DFT results

Q: What does GFN1-xTB (tight binding) give for B2NAs (P-4m2)?
A: The volume of the conventional unit cell (Z = 1) is 38.25 Å³ and the volume per atom is 9.562 Å³.

Task: estimate the HSE06 result for Zn₃SeTe₂ (P6₃mc).
Answer: unit cell volume 324.1 Å³ and number of atoms in the cell 12

Task: estimate the r2SCAN result for antifluorite Mg2Sn (Fm-3m).
Answer: unit cell volume (12 atoms) 310.0 Å³ and volume per atom 25.83 Å³

Q: What does PBEsol give for ScRhPtZn (F-43m)?
A: The cell volume (16 atoms) is 237.8 Å³.

Q: What does r²SCAN+SOC give for CaRh3Ga2 (P6/mmm)?
A: The unit-cell volume (Z = 1) is 102.6 Å³.

Q: What does SevenNet-0+D3(BJ) (machine-learned potential) give for BaSrHf₂O₆ (Cmmm)?
A: The unit-cell volume is 284.7 Å³ and the number of formula units Z is 2.

Q: What does r²SCAN+rVV10 give for LaTlSn₂ (P4/mmm)?
A: The conventional cell volume (Z = 1) is 110.3 Å³.

Task: estimate the MS0 result for ZrSe (P-62m).
Answer: unit cell volume 135.6 Å³ and number of atoms in the cell 6

Q: What does optB88-vdW give for YZrSb₂ (R-3m)?
A: The volume of the unit cell (hexagonal axes, Z = 3) is 330.3 Å³.

Task: estimate the r2SCAN result for CsTiO₆I (P312).
Answer: volume of the unit cell (9 atoms) 157.7 Å³ and volume per atom 17.53 Å³

Task: estimate the r²SCAN+rVV10 result for Ca3Ni2Ga3 (C2/m).
Answer: cell volume 330.4 Å³ and number of formula units Z 2

Q: What does r2SCAN give for Y₄Fe₄B₃C (I4mm)?
A: The unit-cell volume is 374.7 Å³ and the number of formula units Z is 2.

Task: estimate the MACE-MPA-0 (machine-learned potential) result for TiAu₃ (Pmmn).
Answer: cell volume V (Z = 2) 138.4 Å³

Q: What does MACE-MPA-0 (machine-learned potential) give for MgPbSn₄Se₃S₃ (P2/m)?
A: The conventional cell volume is 313.4 Å³ and the number of atoms in the cell is 12.

Task: estimate the r²SCANh result for In₂Si₂O₇ (C2/m).
Answer: cell volume V (22 atoms) 261.6 Å³ and volume per atom 11.89 Å³

Q: What does MACE-MPA-0 (machine-learned potential) give for Lu2ScAlO6 (P4/mmm)?
A: The unit cell volume is 112.5 Å³ and the number of atoms in the cell is 10.

Task: estimate the PBEsol result for cristobalite-type PNO (I2₁2₁2₁).
Answer: conventional cell volume 151.4 Å³, number of formula units Z 4 and volume per atom 12.61 Å³

Task: estimate the r²SCAN+rVV10 result for RbAg₅Cl₈ (P-1).
Answer: volume of the conventional unit cell (14 atoms) 331.8 Å³

Task: estimate the SevenNet-0+D3(BJ) (machine-learned potential) result for ScAlO3 (C2/m).
Answer: unit cell volume 226.6 Å³, number of atoms in the cell 20 and volume per atom 11.33 Å³

Task: estimate the PBE+D3(BJ) result for ordered Ga₀.₅Al₀.₅Sb (R3m).
Answer: unit cell volume (hexagonal axes) 351.5 Å³ and number of atoms in the cell 12

Task: estimate the PBEsol result for PtCu₃ (Pm-3m).
Answer: unit cell volume 49.40 Å³, number of atoms in the cell 4 and volume per atom 12.35 Å³

Q: What does PET-OMat-S (machine-learned potential) give for ordered Ge₀.₁Si₀.₉ (Cm)?
A: The cell volume is 414.0 Å³ and the number of atoms in the cell is 20.

Task: estimate the PET-OMAD-S (machine-learned potential) result for ScGa₂AlN₄ (P2/m).
Answer: volume of the conventional unit cell (8 atoms) 77.01 Å³ and volume per atom 9.627 Å³

Q: What does HSE06 give for SnPb₂STe₂ (C2/c)?
A: The unit cell volume is 744.9 Å³ and the number of atoms in the cell is 24.

Task: estimate the HSE03 result for MgNb2C (Cm).
Answer: cell volume V (Z = 2) 126.7 Å³ and volume per atom 15.84 Å³

Task: estimate the r2SCAN result for WFeSi₂ (P4/nmm).
Answer: volume of the conventional unit cell 104.3 Å³ and number of atoms in the cell 8

Q: What does PBEsol give for NbMoO5 (Amm2)?
A: The unit-cell volume is 187.1 Å³ and the number of formula units Z is 2.

Task: estimate the GFN1-xTB (tight binding) result for ordered Si₀.₅Ge₀.₅ (Pmma).
Answer: volume of the conventional unit cell (4 atoms) 92.41 Å³ and volume per atom 23.10 Å³

Task: estimate the PBE result for PaMn₂P₂ (Pnma).
Answer: volume of the unit cell (Z = 4) 310.2 Å³

Q: What does HSE06 give for HfAu₂In (P4/mmm)?
A: The unit cell volume is 78.86 Å³, the number of atoms in the cell is 4 and the volume per atom is 19.71 Å³.

Q: What does vdW-DF2 give for rhombohedral CrBr₃?
A: The unit cell volume (hexagonal axes, 24 atoms) is 693.1 Å³.

Task: estimate the r2SCAN result for TaNbTe₅Se₃ (P1).
Answer: conventional cell volume (10 atoms) 275.2 Å³ and volume per atom 27.52 Å³